Q: What does r2SCAN+rVV10 give for Pm-3m LaZn(110) on Fm-3m CdF2(110)?
A: The shortest film–substrate distance is 2.36 Å and the dipole-induced potential shift at the interface is -0.757 eV.

Q: What does r2SCAN+rVV10 give for C2/m CoGe(100) on P-3m1 HfSe2(0001)?
A: The shortest film–substrate distance is 2.43 Å and the dipole-induced potential shift at the interface is -0.30 eV.